First-principles data

r²SCANh gives As3Mg6Sb (Ia-3) a magnetic moment per formula unit of 0.00 μB.
r2SCAN gives O4SnSr2 (P42/ncm) a total magnetic moment of 0.00 μB per formula unit.
PBE predicts that Ba2FeO6Ta (P4/mmm) (remark: not the ground state) has a total magnetic moment of 4.12 μB per formula unit.
HSE06 predicts that O7Sc2V2 (C2/m) has a total spin moment of 2.00 μB per formula unit.